Simulation summary

1. a-Sc2O3, holes trapped by the film itself, site-averaged: hybrid DFT (HSE06) (remark: this method failed its lab check; a learned potential made the glass) effective electron–electron correlation energy U (charge state +1) -0.88 eV
2. amorphous Si3N4, P on N's site, mean over sites: hybrid DFT (HSE06) (remark: this method failed its lab check in oxides; a learned potential made the glass; only 3 of 6 sites gave a value) effective electron–electron correlation energy U (charge state 0) 2.00 eV
3. a-La2Si2O7, As_Si, site-averaged: hybrid DFT (HSE06) (remark: this method failed its lab check; a learned potential made the glass) effective electron–electron correlation energy U (charge state 0) -1.56 eV
4. a-Al2SiO5, Ag_i, site-averaged: hybrid DFT (HSE06) (remark: this method failed its lab check; a learned potential made the glass; HSE06 spreads holes too much in silica) effective electron–electron correlation energy U (charge state 0) -0.31 eV
5. a-AlN, Hf_Al, site-averaged: hybrid DFT (HSE06) (remark: this method failed its lab check in oxides; a learned potential made the glass; only 3 of 6 sites gave a value) effective electron–electron correlation energy U (charge state 0) 0.29 eV
6. amorphous Ga2O3, I on O's site, mean over sites: hybrid DFT (HSE06) (remark: this method failed its lab check; a learned potential made the glass; only 1 of 6 sites gave a value) effective electron–electron correlation energy U (charge state 0) -1.90 eV
7. a-In2O3, Ni_i, site-averaged: hybrid DFT (HSE06) (remark: this method failed its lab check; a learned potential made the glass; only 1 of 6 sites gave a value) effective electron–electron correlation energy U (charge state +1) 0.28 eV
8. a-InGaZnO4, S_O, site-averaged: hybrid DFT (HSE06) (remark: this method failed its lab check; a learned potential made the glass) effective electron–electron correlation energy U (charge state +1) -1.54 eV
9. a-LaAlO3, As_O, site-averaged: hybrid DFT (HSE06) (remark: this method failed its lab check; a learned potential made the glass) effective electron–electron correlation energy U (charge state 0) -0.34 eV
10. a-SiO2, Ni_Si, site-averaged: hybrid DFT (HSE06) (remark: this method failed its lab check; a learned potential made the glass; HSE06 spreads holes too much in silica; only 3 of 6 sites gave a value) effective electron–electron correlation energy U (charge state -1) 3.15 eV